Calculated properties

Rb2CaMnBr6 (R-3)
functional: r2SCAN+U+rVV10
effective mass of holes in the a–b plane: 19 m_e
c-axis hole mass mh,c: 9.0 m_e

MgHfS3O12 (R3c)
functional: r²SCAN
effective mass of holes in the a–b plane: 7.3 m_e
c-axis hole mass mh,c: 12 m_e

MgGd2Na2Si4O12F2 (P2_1/c)
functional: r²SCAN
hole effective mass mh* at 6° from the (100) normal: 4.3 m_e
mh* (6° from c): 8.0 m_e
hole effective mass along [010]: 21 m_e

K2Ag2SnSe4 (P2/c)
functional: r2SCAN+rVV10
hole effective mass perpendicular to the ab plane: 0.99 m_e
hole effective mass along [010]: 1.5 m_e
hole mass along the a-axis: 1.8 m_e